Computed values

| Crystal | Symmetry | Functional | Result |
|---|---|---|---|
| orthorhombic RhInGa2 | Cmcm | DFT-r2SCAN | field gradient Vzz (Ga) -4.79 ×10²¹ V/m²; field gradient's asymmetry (Ga) 0.65; quadrupole coupling size (Ga) 19.8 MHz; highest NQR line (Ga) 10.6 MHz |
| monoclinic CuZnGa3 | C2/m | DFT-r2SCAN | field gradient Vzz (Cu) -1.26 ×10²¹ V/m²; field gradient's asymmetry (Cu) 0.06; quadrupole coupling size (Cu) 6.70 MHz; highest NQR line (Cu) 3.35 MHz; field gradient Vzz (Zn) -4.20 ×10²¹ V/m²; field gradient's asymmetry (Zn) 0.75 |
| monoclinic NiPt2Cu2 | C2/m | DFT-r2SCAN | field gradient Vzz (Ni) -2.24 ×10²¹ V/m²; field gradient's asymmetry (Ni) 0.86; quadrupole coupling size (Ni) 8.78 MHz; highest NQR line (Ni) 4.90 MHz; field gradient Vzz (Cu) 1.14 ×10²¹ V/m²; field gradient's asymmetry (Cu) 0.03 |
| tetragonal Ca3LaCo8P8 | P4/mmm | DFT-r2SCAN | field gradient Vzz (La) -3.00 ×10²¹ V/m²; field gradient's asymmetry (La) 0.00; quadrupole coupling size (La) 14.9 MHz; highest NQR line (La) 3.20 MHz |
| monoclinic NaPuO(AsO4) | C2/c | r2SCAN+U | field gradient Vzz (Na) -1.58 ×10²¹ V/m²; field gradient's asymmetry (Na) 0.56; quadrupole coupling size (Na) 3.98 MHz; highest NQR line (Na) 2.09 MHz; field gradient Vzz (As) -1.39 ×10²¹ V/m²; field gradient's asymmetry (As) 0.60 |
| rhombohedral Rb2KMn3Br9 | R-3m | r2SCAN+U+rVV10 | field gradient Vzz (Rb) 0.93 ×10²¹ V/m²; field gradient's asymmetry (Rb) 0.00; quadrupole coupling size (Rb) 3.02 MHz; highest NQR line (Rb) 1.51 MHz; field gradient Vzz (K) 0.35 ×10²¹ V/m²; field gradient's asymmetry (K) 0.00 |
| KTlGeSe3 | C2/m | r2SCAN+rVV10 | field gradient Vzz (Ge) -5.71 ×10²¹ V/m²; field gradient's asymmetry (Ge) 0.96; quadrupole coupling size (Ge) 27.1 MHz; highest NQR line (Ge) 4.15 MHz |
| orthorhombic LaY3Ga2 | Pmc2_1 | DFT-r2SCAN | field gradient Vzz (La) 10.2 ×10²¹ V/m²; field gradient's asymmetry (La) 0.45; quadrupole coupling size (La) 50.8 MHz; highest NQR line (La) 10.7 MHz |
| tetragonal MgFe2P2 | I4/mmm | DFT-r2SCAN | field gradient Vzz (Mg) -0.91 ×10²¹ V/m²; field gradient's asymmetry (Mg) 0.10; quadrupole coupling size (Mg) 4.37 MHz; highest NQR line (Mg) 1.31 MHz; field gradient Vzz (Fe) -1.41 ×10²¹ V/m²; field gradient's asymmetry (Fe) 0.25 |
| tetragonal neptunium tetrachloride (NpCl4) | I4_1/amd | r2SCAN+U | field gradient Vzz (Cl) 6.31 ×10²¹ V/m²; field gradient's asymmetry (Cl) 0.47; quadrupole coupling size (Cl) 12.5 MHz; highest NQR line (Cl) 6.45 MHz |
| V8W3Al | R3m | DFT-r2SCAN | field gradient Vzz (Al) 0.17 ×10²¹ V/m²; field gradient's asymmetry (Al) 0.00; quadrupole coupling size (Al) 0.598 MHz; highest NQR line (Al) 0.179 MHz |
| triclinic C12H16ClN5O2S | P-1 | r2SCAN+rVV10 | field gradient Vzz (S) -20.4 ×10²¹ V/m²; field gradient's asymmetry (S) 0.41; quadrupole coupling size (S) 34.3 MHz; highest NQR line (S) 17.6 MHz; field gradient Vzz (Cl) 5.46 ×10²¹ V/m²; field gradient's asymmetry (Cl) 0.09 |